With r2SCAN+rVV10, we obtain for Rb₃Li₂PuBr₉ (#164) a m* of holes parallel to the (001) plane of 1.5 m₀ and a mh* along c of 30 m₀.
With r²SCAN, we obtain for Sr₃Cu₃(PO₄)₄ (#15) a b-axis hole effective mass of 1.5 m₀.
With r2SCAN+rVV10, we obtain for C₅H₈N₄O (#14) a hole effective mass at 6° from the a axis of 5.9 m₀, a hole eff. mass (6° from ab-plane normal) of 23 m₀ and a b-axis hole effective mass of 24 m₀.
With r²SCAN, we obtain for potassium cyanide (#9) a hole eff. mass (4° from ab-plane normal) of 8.0 m₀, a b-axis hole effective mass of 11 m₀ and a hole effective mass at 4° from the a axis of 28 m₀.
Calculations on Hg₃SiO₂F₆ (#164) with r2SCAN+rVV10 yield a m* of holes parallel to the (001) plane of 3.1 m₀ and a mh* along c of 19 m₀.
With r²SCAN, we obtain for Ag₂Cu₂TeO₆ (#12) a hole effective mass at 2° from [101] of 1.0 m₀, a hole effective mass at 4° from [101̄] of 3.2 m₀ and a b-axis hole effective mass of 5.2 m₀.
Calculations on Na₂InCl₅ (#63) with r2SCAN+rVV10 yield a mh* along c of 0.52 m₀ and a b-axis hole effective mass of 8.6 m₀.
With r2SCAN+rVV10, we obtain for C5H6ClN3O3 (P21/c) a hole effective mass at 7° from [101̄] of 4.7 m₀, a hole effective mass at 26° from the normal to the bc plane of 14 m₀ and a b-axis hole effective mass of 29 m₀.
With r²SCAN, we obtain for CuC₂N₈·H₂O (#15) a hole effective mass at 15 degrees from the crystallographic c direction of 6.0 m₀, a b-axis hole effective mass of 7.1 m₀ and a hole effective mass at 15° from the normal to the bc plane of 12 m₀.
Calculations on Pb2(CO3)(S2O3) (Pnma) with r²SCAN yield a b-axis hole effective mass of 0.46 m₀, a mh* along c of 0.87 m₀ and a mh* along a of 1.8 m₀.
Calculations on BaHg2O2Cl2 (P4/mbm) with r²SCAN yield a m* of holes parallel to the (001) plane of 1.6 m₀ and a mh* along c of 0.72 m₀.
With r2SCAN+rVV10, we obtain for K2SrNpSe4 (P2/m) a b-axis hole effective mass of 0.97 m₀, a hole effective mass at 3° from the normal to the bc plane of 4.6 m₀ and a hole effective mass at 3 degrees from the crystallographic c direction of 12 m₀.
Calculations on lanthanum chloride molybdate (#12) with r²SCAN yield a mh* along c of 0.73 m₀.
Calculations on Na2TaNbSe4 (P-6m2) with r²SCAN yield a m* of holes parallel to the (001) plane of 0.86 m₀ and a mh* along c of 0.61 m₀.
With r²SCAN, we obtain for TlBiPa2O8 (I-4) a m* of holes parallel to the (001) plane of 0.65 m₀ and a mh* along c of 26 m₀.
Calculations on CuZnBr₄ (#82) with r2SCAN+rVV10 yield a m* of holes parallel to the (001) plane of 2.2 m₀ and a mh* along c of 3.4 m₀.